Boltzmann equation in the hybrid HSE06 gives InGa6N7 in I-4m2 (temperature: 300) a mean lattice thermal conductivity in HSE06 at 300 K of 96.3 W/(m K), a lattice thermal conductivity in its worst direction at 300 K by the Boltzmann equation in HSE06 of 63.95 W/(m K), a ratio of the best direction's lattice thermal conductivity to the worst's at 300 K by the Boltzmann equation in HSE06 of 1.76, a mean width of the phonons, as a share of their frequency, at 300 K by the Boltzmann equation in HSE06 of 0.20 % and a share of the lattice thermal conductivity that is tunnelling between modes at 300 K by the Boltzmann equation in HSE06 of 0.24 %.